We ran r2SCAN+rVV10 on K3LiSe2 (space group Ibam) and found that its distance to the next valence band is 0.00 eV.
We ran r2SCAN on Hf$_2$Y$_2$O$_5$S$_2$ (space group I4/mmm) and found that its distance to the next valence band is 0.00 eV.
We ran r2SCAN+rVV10 on Bi$_2$Sr$_3$Se$_6$ (space group R$\bar{3}$m) and found that its distance to the next valence band is 0.81 eV.
When Ga$_2$Zn$_3$Se$_6$ (space group R3) is calculated with r2SCAN, the distance to the next valence band is 0.03 eV.
When ZnYCsSe$_3$ (space group Cmcm) is calculated with r2SCAN+rVV10, the distance to the next valence band is 0.08 eV.
When anticotunnite cesium selenide is calculated with r2SCAN+rVV10, the distance to the next valence band is 0.00 eV.
We ran r2SCAN+rVV10 on C$_{11}$H$_9$N$_3$O$_4$ (space group P2$_1$/m) and found that its distance to the next valence band is 0.00 eV.
We ran r2SCAN+rVV10 on C13H18BrNO2S (space group P-1) and found that its distance to the next valence band is 0.02 eV.